AlGaS2Se (Cmc21), -1.6% biaxial strain in the (010) plane / DD-r2SCANH / calculated smallest direct gap: 3.884 eV
Nb2V3Mo3 intermetallic (Immm) / r2SCAN / unscreened plasma energy of free electrons: 6.45 eV / least unscreened plasma energy over polarisations: 5.21 eV / lowest plasmon: 11.25 eV / plasmonic quality −ε1/ε2 at 633 nm: 0.17 / sunlight absorbed by an opaque piece: 32 % / daylight through a 10 nm film: 15 %
IrZn5 intermetallic (Cmmm), 193Ir Mössbauer spectrum / r2SCAN / isomer shift against Ir metal (Ir): -0.92 mm/s
NaBa4B3N6 (Im-3m), K substituting for Ba, 1 in 16 / r2SCAN / lattice constant a: 7.907 Å / mean distance from the doped site to its 6 nearest neighbours: 2.956 Å / change in volume per atom: -0.234 %
BaSc2Sb2 (barium scandium antimonide) (I4/mmm) / r2SCAN+rVV10 / states at Fermi level with spin-orbit coupling: 0.53 per eV per atom
Rb2NiCr2Te4 (Fmmm) / HSE06 / mean altermagnetic splitting in HSE06: 0.165 eV
CrNi9Cu2 (P4/mmm) / r2SCAN / nearest neighbours (Ni–Cu): 2.47 Å / nearest neighbours (Ni–Ni): 2.47 Å / nearest neighbours (Cr–Ni): 2.48 Å
ZnGeAs2(101) [I-42d]/CdSnP2(101) [I-42d] interface, fit 3 / r2SCAN+rVV10 with HSE06 band edges (remark: not checked against measurements) / valence offset (film less substrate): 0.46 eV / conduction offset (film less substrate): 0.28 eV